Computed values

r²SCAN predicts that La5C2Cl9 (#2) has a mean electron effective mass of 2.30 electron masses.

HSE06 gives Sb3O2F5 (#13) a computed least direct gap of 4.91 eV, a computed band gap with spin-orbit coupling of 4.87 eV and a computed least direct gap with spin-orbit coupling of 4.87 eV.

r2SCAN and HSE06 predicts that Er2CuGe4O12 (#2) has a static dielectric constant of 8.2.

HSE06 gives chalcopyrite ZnSnN2 (I-42d) (-1% biaxial strain in the (001) plane) a lowest optical phonon at the zone centre (negative if imaginary) of 145.1 cm⁻¹.